Task: estimate the DFT (r2SCAN) result for PdAuSb (palladium gold antimonide) [I4mm].
Answer: main component Vzz of the EFG tensor at Pd -3.11 ×10²¹ V/m², electric field gradient asymmetry η at the palladium nucleus 0.00, Pd NQCC (absolute value) 49.7 MHz, highest-frequency Pd NQR line 14.9 MHz, main component Vzz of the EFG tensor at Sb -10.9 ×10²¹ V/m² and electric field gradient asymmetry η at the antimony nucleus 0.00

Task: estimate the DFT (r2SCAN) result for CsYO₂ (cesium yttrium oxide) [P6₃/mmc].
Answer: main component Vzz of the EFG tensor at Cs -24.7 ×10²¹ V/m², electric field gradient asymmetry η at the cesium nucleus 0.00, Cs NQCC (absolute value) 2.05 MHz, highest-frequency Cs NQR line 0.439 MHz, main component Vzz of the EFG tensor at Y 10.1 ×10²¹ V/m² and electric field gradient asymmetry η at the yttrium nucleus 0.00

Task: estimate the r²SCAN+rVV10 result for La₄SnSbTe₂ [P2/m].
Answer: main component Vzz of the EFG tensor at Sn 1.43 ×10²¹ V/m², electric field gradient asymmetry η at the tin nucleus 0.39, main component Vzz of the EFG tensor at Sb 2.18 ×10²¹ V/m², electric field gradient asymmetry η at the antimony nucleus 0.55, Sb NQCC (absolute value) 28.6 MHz and highest-frequency Sb NQR line 8.15 MHz

Task: estimate the DFT (r2SCAN) result for BaSrPtAg [Amm2].
Answer: main component Vzz of the EFG tensor at Ba 2.66 ×10²¹ V/m², electric field gradient asymmetry η at the barium nucleus 0.59, Ba NQCC (absolute value) 15.2 MHz, highest-frequency Ba NQR line 8.01 MHz, main component Vzz of the EFG tensor at Sr 3.23 ×10²¹ V/m² and electric field gradient asymmetry η at the strontium nucleus 0.65

Task: estimate the DFT (r2SCAN) result for CaRhGe [P4/nmm].
Answer: main component Vzz of the EFG tensor at Ca -0.79 ×10²¹ V/m², electric field gradient asymmetry η at the calcium nucleus 0.00, Ca NQCC (absolute value) 0.778 MHz, highest-frequency Ca NQR line 0.167 MHz, main component Vzz of the EFG tensor at Rh 0.57 ×10²¹ V/m² and electric field gradient asymmetry η at the rhodium nucleus 0.00

Q: What does r²SCAN+U give for MgMnSi₄O₁₀ [P4/ncc]?
A: The main component Vzz of the EFG tensor at Mg is 0.63 ×10²¹ V/m², the electric field gradient asymmetry η at the magnesium nucleus is 0.00, the Mg NQCC (absolute value) is 3.03 MHz, the highest-frequency Mg NQR line is 0.909 MHz, the main component Vzz of the EFG tensor at Mn is 15.6 ×10²¹ V/m² and the electric field gradient asymmetry η at the manganese nucleus is 0.00.

Task: estimate the r²SCAN+U+rVV10 result for K₂Cu₂MnCl₆ (potassium copper manganese chloride) [C2/m].
Answer: main component Vzz of the EFG tensor at K -0.62 ×10²¹ V/m², electric field gradient asymmetry η at the potassium nucleus 0.26, K NQCC (absolute value) 0.900 MHz, highest-frequency K NQR line 0.455 MHz, main component Vzz of the EFG tensor at Cu 11.7 ×10²¹ V/m² and electric field gradient asymmetry η at the copper nucleus 0.02

Task: estimate the DFT (r2SCAN) result for intermetallic Pd₃AuGa [P-1].
Answer: main component Vzz of the EFG tensor at Ga 6.01 ×10²¹ V/m², electric field gradient asymmetry η at the gallium nucleus 0.15, Ga NQCC (absolute value) 24.8 MHz and highest-frequency Ga NQR line 12.5 MHz

Task: estimate the DFT (r2SCAN) result for NaBrF₂ [P6₃/mmc].
Answer: main component Vzz of the EFG tensor at Na 1.13 ×10²¹ V/m², electric field gradient asymmetry η at the sodium nucleus 0.00, Na NQCC (absolute value) 2.85 MHz, highest-frequency Na NQR line 1.43 MHz, main component Vzz of the EFG tensor at Br 159 ×10²¹ V/m² and electric field gradient asymmetry η at the bromine nucleus 0.00

Q: What does DFT (r2SCAN) give for X1-lutetium orthosilicate?
A: The main component Vzz of the EFG tensor at Si is 2.87 ×10²¹ V/m² and the electric field gradient asymmetry η at the silicon nucleus is 0.86.

Q: What does DFT (r2SCAN) give for Ti6PtSe2 [P-62m]?
A: The main component Vzz of the EFG tensor at Se is -2.43 ×10²¹ V/m² and the electric field gradient asymmetry η at the selenium nucleus is 0.00.

Task: estimate the DFT (r2SCAN) result for SrAu4Ge2 [C2/m].
Answer: main component Vzz of the EFG tensor at Sr 2.71 ×10²¹ V/m², electric field gradient asymmetry η at the strontium nucleus 0.89, Sr NQCC (absolute value) 20.0 MHz, highest-frequency Sr NQR line 3.10 MHz, main component Vzz of the EFG tensor at Ge 6.36 ×10²¹ V/m² and electric field gradient asymmetry η at the germanium nucleus 0.27

Task: estimate the r²SCAN+rVV10 result for C₁₄H₂₆NiO₆ [P-1].
Answer: main component Vzz of the EFG tensor at Ni 5.69 ×10²¹ V/m², electric field gradient asymmetry η at the nickel nucleus 0.34, Ni NQCC (absolute value) 22.3 MHz and highest-frequency Ni NQR line 11.3 MHz

Task: estimate the DFT (r2SCAN) result for Pd₆SnTe (palladium tin telluride) [P4/mmm].
Answer: main component Vzz of the EFG tensor at Sn -2.43 ×10²¹ V/m², electric field gradient asymmetry η at the tin nucleus 0.00, main component Vzz of the EFG tensor at Te 11.6 ×10²¹ V/m² and electric field gradient asymmetry η at the tellurium nucleus 0.00

Task: estimate the DFT (r2SCAN) result for Mn₅Ge₂ (manganese germanide) [Ibam].
Answer: main component Vzz of the EFG tensor at Ge -1.83 ×10²¹ V/m², electric field gradient asymmetry η at the germanium nucleus 0.52, Ge NQCC (absolute value) 8.67 MHz and highest-frequency Ge NQR line 1.41 MHz

Task: estimate the DFT (r2SCAN) result for intermetallic Cu₄AuZn [P2₁/m].
Answer: main component Vzz of the EFG tensor at Zn -0.50 ×10²¹ V/m², electric field gradient asymmetry η at the zinc nucleus 0.35, Zn NQCC (absolute value) 1.49 MHz and highest-frequency Zn NQR line 0.437 MHz

Q: What does DFT (r2SCAN) give for intermetallic Ta₂CrFe [Cmcm]?
A: The main component Vzz of the EFG tensor at Ta is 3.89 ×10²¹ V/m², the electric field gradient asymmetry η at the tantalum nucleus is 0.93, the Ta NQCC (absolute value) is 298 MHz, the highest-frequency Ta NQR line is 57.8 MHz, the main component Vzz of the EFG tensor at Cr is 4.12 ×10²¹ V/m² and the electric field gradient asymmetry η at the chromium nucleus is 0.45.

Q: What does DFT (r2SCAN) give for Ba2Cu(PO4)2 [C2/m]?
A: The main component Vzz of the EFG tensor at Ba is -5.69 ×10²¹ V/m², the electric field gradient asymmetry η at the barium nucleus is 0.42, the Ba NQCC (absolute value) is 32.5 MHz, the highest-frequency Ba NQR line is 16.7 MHz, the main component Vzz of the EFG tensor at Cu is -6.62 ×10²¹ V/m² and the electric field gradient asymmetry η at the copper nucleus is 0.04.

Q: What does r²SCAN+rVV10 give for C4H4ClN3 [P21/c]?
A: The main component Vzz of the EFG tensor at Cl is 35.1 ×10²¹ V/m², the electric field gradient asymmetry η at the chlorine nucleus is 0.09, the Cl NQCC (absolute value) is 69.3 MHz and the highest-frequency Cl NQR line is 34.7 MHz.

Q: What does r²SCAN+rVV10 give for KBePuSe₃ (potassium beryllium plutonium selenide) [P2₁/m]?
A: The main component Vzz of the EFG tensor at K is -0.96 ×10²¹ V/m², the electric field gradient asymmetry η at the potassium nucleus is 0.78, the K NQCC (absolute value) is 1.41 MHz, the highest-frequency K NQR line is 0.772 MHz, the main component Vzz of the EFG tensor at Be is -0.29 ×10²¹ V/m² and the electric field gradient asymmetry η at the beryllium nucleus is 0.28.

Task: estimate the DFT (r2SCAN) result for Na₆Mg₂(CO₃)₄(SO₄) [Fd-3].
Answer: main component Vzz of the EFG tensor at Na 0.98 ×10²¹ V/m², electric field gradient asymmetry η at the sodium nucleus 0.52, Na NQCC (absolute value) 2.45 MHz, highest-frequency Na NQR line 1.28 MHz, main component Vzz of the EFG tensor at Mg 0.33 ×10²¹ V/m² and electric field gradient asymmetry η at the magnesium nucleus 0.00

Task: estimate the r²SCAN+rVV10 result for Ca₂LaInN (calcium lanthanum indium nitride) [P4/mmm].
Answer: main component Vzz of the EFG tensor at Ca -6.85 ×10²¹ V/m², electric field gradient asymmetry η at the calcium nucleus 0.14, Ca NQCC (absolute value) 6.76 MHz, highest-frequency Ca NQR line 1.45 MHz, main component Vzz of the EFG tensor at La -31.5 ×10²¹ V/m² and electric field gradient asymmetry η at the lanthanum nucleus 0.00

Task: estimate the DFT (r2SCAN) result for La₄Sn₅Si₂ (lanthanum tin silicide) [P2/m].
Answer: main component Vzz of the EFG tensor at Si -2.96 ×10²¹ V/m² and electric field gradient asymmetry η at the silicon nucleus 0.44

Q: What does DFT (r2SCAN) give for Ni₈As (nickel arsenide) [I4/mmm]?
A: The main component Vzz of the EFG tensor at As is -0.78 ×10²¹ V/m², the electric field gradient asymmetry η at the arsenic nucleus is 0.00, the As NQCC (absolute value) is 5.87 MHz and the highest-frequency As NQR line is 2.94 MHz.

Task: estimate the DFT (r2SCAN) result for LaPdAg2In4 [R-3m].
Answer: main component Vzz of the EFG tensor at La 0.81 ×10²¹ V/m², electric field gradient asymmetry η at the lanthanum nucleus 0.00, La NQCC (absolute value) 4.04 MHz, highest-frequency La NQR line 0.867 MHz, main component Vzz of the EFG tensor at Pd -2.05 ×10²¹ V/m² and electric field gradient asymmetry η at the palladium nucleus 0.00

Q: What does DFT (r2SCAN) give for intermetallic Ta₆Mo₂Os [C2/m]?
A: The main component Vzz of the EFG tensor at Mo is -1.78 ×10²¹ V/m², the electric field gradient asymmetry η at the molybdenum nucleus is 0.11, the Mo NQCC (absolute value) is 0.949 MHz and the highest-frequency Mo NQR line is 0.284 MHz.

Task: estimate the DFT (r2SCAN) result for intermetallic NbFeRh₁₄ [P4/mmm].
Answer: main component Vzz of the EFG tensor at Nb -1.95 ×10²¹ V/m², electric field gradient asymmetry η at the niobium nucleus 0.00, Nb NQCC (absolute value) 15.1 MHz, highest-frequency Nb NQR line 2.52 MHz, main component Vzz of the EFG tensor at Fe -0.71 ×10²¹ V/m² and electric field gradient asymmetry η at the iron nucleus 0.00

Task: estimate the r²SCAN+rVV10 result for RbCeAuTe₃ (rubidium cerium gold telluride) [Cmcm].
Answer: main component Vzz of the EFG tensor at Rb 0.61 ×10²¹ V/m², electric field gradient asymmetry η at the rubidium nucleus 0.76, Rb NQCC (absolute value) 1.98 MHz and highest-frequency Rb NQR line 1.08 MHz

Task: estimate the r²SCAN+rVV10 result for CsPa₂Cl₈ (cesium protactinium chloride) [P-1].
Answer: main component Vzz of the EFG tensor at Cs 5.17 ×10²¹ V/m², electric field gradient asymmetry η at the cesium nucleus 0.54, Cs NQCC (absolute value) 0.429 MHz and highest-frequency Cs NQR line 0.089 MHz

Task: estimate the DFT (r2SCAN) result for NaSbCl₂F₄ [P4₂/m].
Answer: main component Vzz of the EFG tensor at F 15.3 ×10²¹ V/m² and electric field gradient asymmetry η at the fluorine nucleus 0.03

Task: estimate the r²SCAN+U result for Ca2FeGaO5 [Pnma].
Answer: main component Vzz of the EFG tensor at Ga -7.29 ×10²¹ V/m², electric field gradient asymmetry η at the gallium nucleus 0.34, Ga NQCC (absolute value) 30.2 MHz and highest-frequency Ga NQR line 15.4 MHz

Task: estimate the DFT (r2SCAN) result for Cu₄Au₄Ge (copper gold germanide) [I4/mmm].
Answer: main component Vzz of the EFG tensor at Cu 0.46 ×10²¹ V/m², electric field gradient asymmetry η at the copper nucleus 0.54, Cu NQCC (absolute value) 2.43 MHz, highest-frequency Cu NQR line 1.27 MHz and electric field gradient asymmetry η at the germanium nucleus 0.00